First-principles data

## monoclinic Au2Ag7Ga2 (C2/m, No. 12)
r²SCAN results
unit-cell volume (Z = 2): 383.3 Å³
volume per atom: 17.42 Å³

## hcp Cu (P63/mmc)
GGA-PBEsol results
unit-cell volume: 22.93 Å³
number of atoms in the cell: 2

## monoclinic BiTeSe4 (P2/m, No. 10)
rev-vdW-DF2 results
unit-cell volume: 165.5 Å³
number of formula units Z: 1

## LaAuGa2 (Cmcm)
HSE06 results
unit-cell volume (Z = 4): 335.7 Å³

## monoclinic Pb5GeSi2 (Cm, No. 8)
PET-OMat-S (machine-learned potential) results
unit-cell volume (16 atoms): 552.6 Å³
volume per atom: 34.53 Å³

## rhombohedral Ga3BP4 (R3m, No. 160)
GGA-PBEsol results
unit-cell volume (hexagonal axes, 24 atoms): 430.1 Å³

## cubic CaTiO3
PET-MAD (a learned potential that was trained on r2SCAN), at its own relaxed structure and not DFT's results
unit-cell volume: 57.10 Å³
number of atoms in the cell: 5

## orthorhombic Tl3Cd2I7 (Pbam, No. 55)
r2SCAN+rVV10 results
unit-cell volume: 910.3 Å³
number of formula units Z: 2

## TaRhCo2 (P4/mmm)
PET-OMat-S (machine-learned potential) results
unit-cell volume (Z = 1): 51.97 Å³

## Ti2AgCuAl2 (P-6m2)
r²SCAN results
unit-cell volume: 93.32 Å³
number of atoms in the cell: 6
volume per atom: 15.55 Å³

## hexagonal DyPd2B (P6222, No. 180)
GGA-PBE results
unit-cell volume: 196.2 Å³
number of formula units Z: 3

## trigonal PbSi5C3Ge3 (P3m1, No. 156)
PET-OMat-S (machine-learned potential) results
unit-cell volume (Z = 1): 192.7 Å³